Simulation summary

According to r²SCAN+U+rVV10, thallium cobalt bromide (TlCoBr4) (P-1, #2) has a magnetic moment per atom of 0.0 μB per atom.
At the r2SCAN level, ordered Ta0.5Nb0.5C (P4/mmm, #123) shows a Drude plasma frequency in the a direction of 7.9 eV and a ħω_p,c of 8.0 eV.
According to HSE06, C12H10N2S6 (P-1, #2) has a calculated energy band gap of 1.3 eV.
According to r2SCAN, ZnGa4Al15 intermetallic (P4/mmm, #123) has an unscreened free-carrier plasma energy ħω_p of 11.02 eV, a minimum principal-axis bare plasma energy ħω_p,min of 10.68 eV, a lowest bulk plasmon energy of 15.30 eV, a Q_LSP (−ε′/ε″) at 633 nm of 1.9, an absorptance averaged over the solar spectrum in the opaque limit of 9 % and a daylight transmittance of a 10 nm film of 7 %.
According to r2SCAN, calcium magnesium aluminum nitride (CaMg2Al2N4) (Cm, #8) has a r2SCAN band gap without spin-orbit coupling of 2.81 eV.
According to r²SCAN+rVV10, Ca4P2Te (Fd-3m, #227) has a modulus of rigidity (G) of 9.0 GPa, a Young's modulus E of 25.1 GPa, a Poisson's ratio ν of 0.39, a calculated density of 2.51 g/cm³, a bulk modulus (K) of 38.9 GPa and a universal anisotropy of 2.5.
According to r2SCAN, scandium gallium sulfide (ScGa3S6) (R-3, #148) has a formation energy with respect to competing phases of 138 meV per atom.
At the r²SCAN with HSE06 band edges level, a Mo-on-Zn antisite in barium zinc molybdenum oxide (Ba2ZnMoO6) (Fm-3m, #225) (growth conditions most conducive to defect formation) shows a formation energy in the +4 charge state with the Fermi level at the valence band maximum of -13.02 eV, a formation energy in the +2 charge state with the Fermi level at the valence band maximum of -6.20 eV and a formation energy in the +1 charge state with the Fermi level at the valence band maximum of -3.06 eV.
At the r²SCAN+U level, nickel molybdenum oxide (Ni2Mo3O8) (P63mc, #186) shows an atomic volume of 11 A^3/atom.
Measurements on ZnAl2S4 (wurtzite, P63mc) find a density of 2.727 g/cm³ (calculated from lattice parameters). At the r2SCAN level, zinc thioaluminate (R32, #155) shows a calculated density of 2.16 g/cm³, a formation energy with respect to competing phases of 204 meV per atom and a cohesion energy of 3.92 eV/atom.
According to PET-OMat-S (machine-learned potential), NbAgCu4 (F-43m) has a lowest zone-centre optic mode frequency (negative when imaginary) of 91.16 cm⁻¹.
At the r2SCAN level, lithium tantalum oxide (Li7TaO6) (P1, #1) shows a formation energy from the elements of -2.4 eV/atom.
According to HSE06, the (101) surface of Cu2MgGeSe4 (I-42m, #121) (top layer half a layer of Mg, then Se, from the bulk band edges) has a surface electron affinity χ of 4.6 eV.
At the HSE06 level, CsLiBr2 (P4/nmm) shows a calculated minimum vertical gap between the valence and conduction bands of 5.84 eV and a calculated Eg (with SOC) of 5.51 eV.
According to r²SCAN+rVV10, strontium gold bismuth antimonide (SrAu2BiSb) (P21/m, #11) has a bare plasma frequency ωpl of 3.92 eV, a Fermi-surface rms average of vF of 8.49 ×10⁵ m/s, a product of resistivity and mean free path of 28.6 ×10⁻¹⁶ Ω m², a minimum plasma frequency of 1.90 eV, a largest principal plasma frequency of 4.68 eV and a ρλ product along the best axis of 19.7 ×10⁻¹⁶ Ω m².
At the r2SCAN level, KLa(CO3)2 (C2/c, #15) shows a potassium 3p occupation number per atom of 6.0, a potassium 3p band centre (filled states only, valence band top at zero) of -11.44 eV, a lanthanum 5d occupation number per atom of 1.1, a lanthanum 5d band centre (filled states only, valence band top at zero) of -3.88 eV, a lanthanum 4f occupation number per atom of 0.2 and a lanthanum 4f band centre (filled states only, valence band top at zero) of -2.32 eV.
According to r²SCAN+U + spin-orbit coupling, p-type carriers in lanthanum nickel oxide (La4NiO8) (Cmmm, #65) (remark: The undoped crystal's own electrons and holes change the coefficient by 10 μV/K or more up to 10¹⁹ per cm³ at 900 K, and the second set's often at heavier doping and lower temperature too. Those values hang on the gap, and on giving electrons and holes the same relaxation time. HSE06 gives these bands a gap of 2.18 eV) has a Seebeck coefficient α for a doping density of 1e+18/cm³ at 900 K of 254 uV/K, a Seebeck coefficient α for a doping density of 1e+19/cm³ at 900 K of 589 uV/K, a Seebeck coefficient α for a doping density of 1e+20/cm³ at 900 K of 424 uV/K and a Seebeck coefficient α for a doping density of 1e+21/cm³ at 900 K of 224 uV/K.
At the r²SCAN + spin-orbit coupling level, strontium cadmium germanide (SrCdGe) (Pnma, #62) (remark: The undoped crystal's own electrons and holes change the coefficient by 10 μV/K or more up to 10²⁰ per cm³ at 300 K, up to 10²⁰ at 600 K and up to 10²¹ at 900 K, and the second set's often at heavier doping and lower temperature too. Those values, of which some even have their sign reversed, hang on the overlap, and on giving electrons and holes the same relaxation time. r2SCAN can close a real gap. HSE06 gives these bands no gap) shows a thermopower S (undoped, T = 300 K) of -24 uV/K, a thermopower S (undoped, T = 600 K) of -31 uV/K and a thermopower S (undoped, T = 900 K) of -35 uV/K.
At the HSE06 level, sodium thallium ruthenium chloride (Na2TlRuCl8) (P2/m, #10) shows a largest absolute integrated magnetization in any Ru atomic sphere of 0.75 Bohr magnetons.
At the r²SCAN+U level, CaV3O8 (C2/m) (remark: has imaginary modes; without LO-TO splitting) shows a highest optical phonon frequency at Γ of 975 cm⁻¹.
At the r²SCAN+rVV10 level, Fm-3m LaTe(100) on Fm-3m MgO(100) (remark: this method failed a lab check: work of separation) shows an ideal work of separation of 0.464 J/m².
According to r2SCAN, titanium manganese phosphide (TiMn3P2) (C2/m, #12) has a Bader volume averaged over Ti sites of 10.8 Å^3, a Bader volume averaged over Mn sites of 10.9 Å^3 and a Bader volume averaged over P sites of 17.1 Å^3.
According to r2SCAN, strontium molybdate (I41/a, #88) (at 16 GPa) (remark: doubtful) has a CBM effective mass of 3.18 m_0.
According to r2SCAN, Pd3Pt2Bi2 intermetallic (C2/m, #12) has an interband part of Im ε(ω) at a photon energy of 0.5 eV of 106, an interband part of Im ε(ω) at a photon energy of 0.75 eV of 51, an interband part of Im ε(ω) at a photon energy of 1 eV of 40, an interband part of Im ε(ω) at a photon energy of 1.25 eV of 34, an interband part of Im ε(ω) at a photon energy of 1.5 eV of 29 and an interband part of Im ε(ω) at a photon energy of 2 eV of 21.